First-principles data

[r2SCAN] monoclinic Cu₂GaTeS₂ in Cc: bulk resistivity times mean free path along the axis where the product is largest = 31.3 ×10⁻¹⁶ Ω m²
[r2SCAN] tetragonal CaScSn₆ in P4/mmm: bulk resistivity times mean free path along the axis where the product is largest = 14.8 ×10⁻¹⁶ Ω m²
[r2SCAN] tetragonal La₂Ag in I4/mcm: bulk resistivity times mean free path along the axis where the product is largest = 19.0 ×10⁻¹⁶ Ω m²
[r2SCAN] rhombohedral Hf₃N₂ in R3̄c: bulk resistivity times mean free path along the axis where the product is largest = 28.5 ×10⁻¹⁶ Ω m²
[r2SCAN] monoclinic YHf₃Zr₂N₆ in C2/m: bulk resistivity times mean free path along the axis where the product is largest = 19.6 ×10⁻¹⁶ Ω m²
[r2SCAN] orthorhombic La₄RuIr in Cmmm: bulk resistivity times mean free path along the axis where the product is largest = 31.8 ×10⁻¹⁶ Ω m²
[r2SCAN] D023 Cu3Zn in I4/mmm: bulk resistivity times mean free path along the axis where the product is largest = 10.7 ×10⁻¹⁶ Ω m²
[r2SCAN] orthorhombic La₂Si in Pnma: bulk resistivity times mean free path along the axis where the product is largest = 59.3 ×10⁻¹⁶ Ω m², degree of spin polarization of the current = 20 %
[r2SCAN] Hf5Sn3N in P63/mcm: bulk resistivity times mean free path along the axis where the product is largest = 36.1 ×10⁻¹⁶ Ω m²
[r²SCAN+rVV10] monoclinic K₂Pa₂USe₆ in C2/m: bulk resistivity times mean free path along the axis where the product is largest = 514 ×10⁻¹⁶ Ω m², degree of spin polarization of the current = 100 %
[r2SCAN] rhombohedral Ti₃RuTe₆ in R3̄: bulk resistivity times mean free path along the axis where the product is largest = 65.7 ×10⁻¹⁶ Ω m², degree of spin polarization of the current = 55 %
[r2SCAN] tetragonal K₂PaTeO₆ in P4mm: bulk resistivity times mean free path along the axis where the product is largest = 143 ×10⁻¹⁶ Ω m²
[r2SCAN] monoclinic Cr₄Rh₂Ir₃ in C2/m: bulk resistivity times mean free path along the axis where the product is largest = 22.3 ×10⁻¹⁶ Ω m²
[r2SCAN] orthorhombic YW₂Fe₁₀ in Immm: bulk resistivity times mean free path along the axis where the product is largest = 26.3 ×10⁻¹⁶ Ω m², degree of spin polarization of the current = 28 %
[r2SCAN] Hf3NiRu2GaAl2 in Amm2: bulk resistivity times mean free path along the axis where the product is largest = 31.8 ×10⁻¹⁶ Ω m²
[r2SCAN] Th2OsZn in P21/m: bulk resistivity times mean free path along the axis where the product is largest = 18.9 ×10⁻¹⁶ Ω m²
[r2SCAN] orthorhombic Sc₆Rh₅Ir in Cmmm: bulk resistivity times mean free path along the axis where the product is largest = 21.3 ×10⁻¹⁶ Ω m²
[r2SCAN] orthorhombic Ho₃ReB₇ in Cmcm: bulk resistivity times mean free path along the axis where the product is largest = 50.6 ×10⁻¹⁶ Ω m², degree of spin polarization of the current = 1 %
[r2SCAN] rhombohedral ScSnO₂ in R3̄m: bulk resistivity times mean free path along the axis where the product is largest = 567 ×10⁻¹⁶ Ω m²
[r2SCAN] Fe2Pd6Ag in C2/m: bulk resistivity times mean free path along the axis where the product is largest = 13.4 ×10⁻¹⁶ Ω m², degree of spin polarization of the current = 55 %
[r2SCAN] monoclinic La₆Zn₃Al in P2₁/m: bulk resistivity times mean free path along the axis where the product is largest = 43.9 ×10⁻¹⁶ Ω m²
[r2SCAN] monoclinic Pd₂PtGa₈ in C2/m: bulk resistivity times mean free path along the axis where the product is largest = 27.6 ×10⁻¹⁶ Ω m²
[r2SCAN] RhPdAuSn in Pmmm: bulk resistivity times mean free path along the axis where the product is largest = 32.8 ×10⁻¹⁶ Ω m²
[r2SCAN] Nb2NiGe2 in C2/m: bulk resistivity times mean free path along the axis where the product is largest = 44.9 ×10⁻¹⁶ Ω m²
[r2SCAN] hexagonal Ti₃FeAl₃Si₂ in P6̄2m: bulk resistivity times mean free path along the axis where the product is largest = 56.9 ×10⁻¹⁶ Ω m²
[r2SCAN] V14WFe in Cmmm: bulk resistivity times mean free path along the axis where the product is largest = 10.2 ×10⁻¹⁶ Ω m², degree of spin polarization of the current = 23 %
[r2SCAN] tetragonal Ca₂Pt₄GaGe₃ in P4̄m2: bulk resistivity times mean free path along the axis where the product is largest = 44.5 ×10⁻¹⁶ Ω m²
[r2SCAN] orthorhombic TaNbVMo in Imm2: bulk resistivity times mean free path along the axis where the product is largest = 12.0 ×10⁻¹⁶ Ω m², degree of spin polarization of the current = 8 %
[r2SCAN] tetragonal Au₄InSn₂Bi in I4/mmm: bulk resistivity times mean free path along the axis where the product is largest = 9.72 ×10⁻¹⁶ Ω m²
[r2SCAN] rhombohedral YMg₂Au₄Ga in R3̄m: bulk resistivity times mean free path along the axis where the product is largest = 13.8 ×10⁻¹⁶ Ω m²
[r2SCAN] monoclinic FeCo₂ in P2/m: bulk resistivity times mean free path along the axis where the product is largest = 8.26 ×10⁻¹⁶ Ω m², degree of spin polarization of the current = 68 %
[r2SCAN] tetragonal CrPt₆Zn in P4/mmm: bulk resistivity times mean free path along the axis where the product is largest = 14.6 ×10⁻¹⁶ Ω m²